Calculated properties

Crystal & Symmetry & Theory & Energy above the hull (EAH) [meV per atom] & Cohesive energy [eV per atom] & Calculated density [g/cm^3] \\
\hline
Cs2Cu(SO4)2·6H2O & P21/c, monoclinic & r²SCAN & 0.0 & 3.87 & 2.88 \\